{"formula": "AlTa3S6", "sg": "P63/mcm", "xc": "r²SCAN", "incompressibility [GPa]": 108}
{"formula": "AgAlSiSe4", "sg": "I-4", "case": "at 300 K", "xc": "r2SCAN+rVV10", "median mean free path of heat-carrying phonons [nm]": 52, "median v_g of heat-carrying phonons [km/s]": 1.8, "median relaxation time of heat-carrying phonons [ps]": 26}
{"formula": "K2CrCl3F", "sg": "Immm", "xc": "r2SCAN+U", "hole mass along the b-axis [mₑ]": 0.88}
{"formula": "YRu4Sb12", "sg": "Im-3", "xc": "r²SCAN", "4d-projected local density of states at the Fermi level per eV per yttrium atom": 0.21, "4d-projected local density of states at the Fermi level per eV per ruthenium atom": 0.67, "5s-projected local density of states at the Fermi level per eV per antimony atom": 0.013, "5p-projected local density of states at the Fermi level per eV per antimony atom": 0.50}
{"formula": "K2PuCl6", "sg": "C2/m", "case": "(001) surface, 12.0 Å film", "xc": "HSE", "total magnetic moment per atom [μB/atom]": 0.44}
{"formula": "Li4Ca(BO3)2", "sg": "Pnnm", "case": "substitutional silicon on the boron site (Si_B)", "xc": "r2SCAN with HSE06 band edges", "zero-phonon line for hole capture in charge state 0 [eV]": 3.50, "relaxation energy for hole capture in charge state 0 [eV]": 1.79, "average vibrational quantum for hole capture by a center of charge 0 [meV]": 67, "lower bound on the HR factor for hole capture at charge 0": 26.8, "classical barrier for nonradiative hole capture in charge state 0 [eV]": 0.40, "free-to-bound emission peak (radiative hole capture, initial q = 0) [eV]": 1.70}
{"formula": "Y2Cu3Si", "sg": "Fmmm", "xc": "r²SCAN", "interband contribution to ε_2 at 0.5 eV": 71, "interband contribution to ε_2 at 0.75 eV": 57, "interband contribution to ε_2 at 1 eV": 39, "interband contribution to ε_2 at 1.25 eV": 32, "interband contribution to ε_2 at 1.5 eV": 22, "interband contribution to ε_2 at 2 eV": 11}
{"formula": "Ca2Ti2As2OCl2", "sg": "I4/mmm", "case": "ε_biax = +1.5% in the (001) plane, all other strains zero", "xc": "r²SCAN", "total magnetic moment per atom [μB/atom]": 0.18}